With rev-vdW-DF2, we obtain for orthorhombic Ta2Se5 in Pmmn a unit cell volume (Z = 2) of 448.6 Å³.
Calculations on monoclinic Pb2InTaO6 in P21/c with r²SCAN yield a unit cell volume (40 atoms) of 555.6 Å³ and a volume per atom of 13.89 Å³.
With HSE, we obtain for tetragonal UPSe in P4/nmm a unit cell volume (Z = 2) of 127.5 Å³.
With PET-OMat-S (machine-learned potential), we obtain for rhombohedral Pt2Cu2Mn in R-3m (remark: not the ground state) a unit cell volume (hexagonal axes) of 209.5 Å³ and a number of formula units Z of 3.
With MACE-MPA-0 (machine-learned potential), we obtain for rhombohedral La3C in R-3m a unit cell volume (hexagonal axes, Z = 3) of 356.7 Å³.
With BEEF-vdW, we obtain for orthorhombic TaHfMo2P4 in Amm2 a unit cell volume of 251.1 Å³ and a number of atoms in the cell of 16.
Calculations on monoclinic Sb2FeAlO6 in C2/m with GGA-PBEsol yield a unit cell volume of 220.1 Å³ and a number of formula units Z of 2.
Calculations on monoclinic RhAs2O6 in C2/m with r²SCAN yield a unit cell volume (Z = 2) of 185.4 Å³.
Calculations on BaCaTaNbO6 in F-43m with HSE yield a unit cell volume of 526.4 Å³, a number of formula units Z of 4 and a volume per atom of 13.16 Å³.
With PET-OMat (a learned potential that was trained on PBE), at its own relaxed structure and not DFT's, we obtain for CuAl2O4 in Fd-3m a unit cell volume (56 atoms) of 542.6 Å³.
Calculations on orthorhombic Sc3Ti2Zn3 in Immm with r²SCAN yield a unit cell volume (16 atoms) of 292.6 Å³.
Calculations on δ′-NbN in P63/mmc with revTPSS yield a unit cell volume of 43.47 Å³, a number of atoms in the cell of 4 and a volume per atom of 10.87 Å³.
With r2SCAN+rVV10, we obtain for rhombohedral CoO8Cl2 in R-3 a unit cell volume (hexagonal axes, Z = 3) of 413.4 Å³.
With GGA-PBE, we obtain for tetragonal BaMn2S2 in I4/mmm a unit cell volume of 186.7 Å³ and a number of formula units Z of 2.
Calculations on tetragonal NbCo3Al2 in P4/mmm with SevenNet-0 (machine-learned potential) yield a unit cell volume (Z = 1) of 76.06 Å³ and a volume per atom of 12.68 Å³.
With r2SCAN+U, we obtain for ZnV3O8 in Iba2 a unit cell volume (Z = 8) of 1183 Å³.